r2SCAN gives Ca₂Sc₂CBi₂ in I4/mmm a first-neighbor distance r(Sc–C) of 2.30 Å, a first-neighbor distance r(Ca–C) of 2.58 Å and a first-neighbor distance r(Sc–Bi) of 3.16 Å.
GW (G0W0@HSE06) predicts that SnCu₂SeS₂ in Cmc2₁ has a QP weight at the VBM of 0.72 and a Z factor at the conduction band edge of 0.77.
r2SCAN with HSE06 band edges predicts that an Oᵢ center in Bi₂Sr₂O₇ in Imma has an emission bandwidth at room temperature for hole capture by a center of charge 0 of 0.42 eV.
r2SCAN+rVV10 predicts that C₇H₆NNaO₃S₂ in P2₁2₁2₁ has a bulk modulus of 14 GPa.
r2SCAN predicts that LaCaON in P4/mmm has a m_h (∥ ab) of 0.47 m_e and an effective hole mass along the crystallographic c axis of 2.0 m_e.
r2SCAN gives La4Al3O10 in I4/mmm a volumetric mass density of 6.68 g/cm^3, a signed distance to the hull of all other phases (positive above) of 45 meV atom⁻¹, a crystal binding energy relative to isolated atoms of 6.75 eV per atom and an electronic DOS g(E_F) of 0.14 per eV per atom.
r2SCAN gives Th₂MnCoC₂H₂ in P4₂/mnm a V/N of 13.0 Å³/atom.
r2SCAN+U+rVV10 predicts that Fe₂Fr₃Cl₈ in C2/m has an elastic constant C11 of 26.4 GPa, an elastic constant C12 of 10.4 GPa, an elastic constant C13 of 10.7 GPa, an elastic constant C22 of 26.1 GPa, an elastic constant C23 of 10.6 GPa and an elastic constant C33 of 35.5 GPa.
HSE06+D3 predicts that ZrSiS (zirconium silicon sulfide) in P4/nmm has a G (polycrystalline average) of 113 GPa, an isotropic modulus of elasticity E of 274 GPa, a Poisson's ratio of a randomly oriented polycrystal of 0.206, an elastic stiffness c11 of 303 GPa, an elastic stiffness c12 of 86.1 GPa and an elastic stiffness c13 of 85.3 GPa.
HISS gives AuPd₃ in I4/mmm (at 4 GPa) (remark: doubtful: it relaxed to a cell whose proportions differ from the given one's by over 8%) a DOS within ~0.2 eV of E_F of 0.654 states/eV per atom and a mean Fermi velocity ⟨v_F⟩ of 5.330 10⁵ m/s.
r2SCAN gives AuPd₄La in F4̄3m a La 5d PDOS per atom integrated over occupied states of 2.1, a DOS-weighted average of E − E_F over occupied La 5d states of -2.46 eV, a La 4f PDOS per atom integrated over occupied states of 0.2, a DOS-weighted average of E − E_F over occupied La 4f states of -2.15 eV, a Pd 4d PDOS per atom integrated over occupied states of 9.3 and a DOS-weighted average of E − E_F over occupied Pd 4d states of -2.46 eV.
PET-OMAD-S (machine-learned potential) predicts that GaAl3SbAs3 in R3m has a lowest zone-centre optic mode frequency (negative when imaginary) of 43.48 cm⁻¹.